Simulation summary

ScTi2O5 (Cc) / r²SCAN+U and HSE06 (remark: signs depend on the cell's orientation) / piezoelectric charge coefficient d11 -1.0 pC/N / piezoelectric charge coefficient d12 -0.8 pC/N / piezoelectric charge coefficient d13 1.0 pC/N / piezoelectric charge coefficient d15 -0.9 pC/N / piezoelectric charge coefficient d24 1.1 pC/N / piezoelectric charge coefficient d26 -4.7 pC/N
MoIrZn2 (P4mm) / r2SCAN meta-GGA / worst-axis resistivity scaling figure of merit ρ<sub>0</sub> × λ 17.3 ×10⁻¹⁶ Ω m²
MoGaO<sub>4</sub> (I4<sub>1</sub>md, no. 109), (110)-oriented surface, outermost layer half a plane of O, subsurface half a plane of O, GaMo, 2 O, 2 O and GaMo / r²SCAN+U / E<sub>SS</sub> − E<sub>V</sub> (filled surface states) 1.00 eV / azimuthally averaged tensile surface stress 1.6 N/m
bixbyite indium(III) oxide (Ia-3, no. 206), F<sub>i</sub>–Zr<sub>In</sub> pair / HSE06 hybrid DFT (remark: F_i can rearrange into a lower defect) / binding energy ((Zr<sub>In</sub>-F<sub>i</sub>)<sup>1+</sup> from Zr<sub>In</sub><sup>1+</sup> + F<sub>i</sub><sup>0</sup>, energy cost of separating the pair) 0.48 eV / binding energy ((Zr<sub>In</sub>-F<sub>i</sub>)<sup>0</sup> from Zr<sub>In</sub><sup>1+</sup> + F<sub>i</sub><sup>1-</sup>, energy cost of separating the pair) 0.78 eV
Nb3Co2Cu (P-3m1), +2% uniaxial strain along [11-20] / HSE06 hybrid DFT / V/N 14.2 Å3/atom
Ga<sub>2</sub>GeSe (I-42d, no. 122), Ge<sub>i</sub> center, defect formation energy minimized over growth conditions / r²SCAN with HSE06 band edges / defect formation enthalpy with the Fermi energy at midgap 2.90 eV
Au<sub>3</sub>Sr<sub>2</sub>Si (Pmm2, no. 25) / r2SCAN meta-GGA / calculated band-gap energy 0.00 eV
BiPdGd (F-43m, no. 216) / r²SCAN+D4 / isotropic shear modulus 41.5 GPa / polycrystalline elastic modulus E 107 GPa / effective isotropic Poisson ratio 0.294 / elastic modulus C<sub>11</sub> 142 GPa / elastic modulus C<sub>12</sub> 59.2 GPa / elastic modulus C<sub>13</sub> 59.2 GPa; vs observed: Young's modulus 102 GPa (half-Heusler, polycrystal, spark plasma sintered, PEM)
SnGaPd (F-43m, no. 216), (111)-oriented surface, slab: large / RPBE / RPBE adsorption energy of C 4.27 eV / energy of adsorption of CH<sub>3</sub> (GGA-RPBE) 0.61 eV / ΔE_C* − ΔE_CH<sub>3</sub>* from RPBE 3.66 eV
Ba2AuScO6 (Fm-3m) / HSE06 hybrid DFT / calculated band-gap energy 2.98 eV
rock-salt lanthanum monotelluride (Fm-3m, no. 225) / r2SCAN meta-GGA / ΔE<sub>f</sub> -1.84 eV/atom; vs observed: formation enthalpy -279.2 kJ/mol, or -1.447 eV/atom (298 K, Knudsen effusion mass spectrometry)
GaCuMn (P6<sub>3</sub>/mmc, no. 194) / DFT (PBEsol) / magnetic moment per atom 0.95 Bohr magnetons per atom
14H-SiC (P3m1), (10-11) surface, ending in Si (out of Si2C2) over SiC (out of Si3C3), C (out of SiC), Si (out of SiC), Si2C2 (out of Si3C3) and Si2C2, from the bulk band edges / r2SCAN meta-GGA / surface IP 5.83 eV; vs observed: SiC (cubic, F-43m): surface ionisation energy 7 eV (photoemission threshold)
Ca3Al2As4 (Pnnm) / HSE06 hybrid DFT / calculated smallest direct gap 1.46 eV / calculated fundamental gap including spin–orbit effects 1.39 eV
Mg<sub>2</sub>OS (Pmmn, no. 59) / HSE06 hybrid DFT / calculated smallest direct gap 4.37 eV
GaNi<sub>6</sub>Hf<sub>2</sub> (P-3m1, no. 164) / r2SCAN meta-GGA / hyperbolic window width 0.00 eV / interband ε<sub>2</sub> averaged over 800–2500 nm 43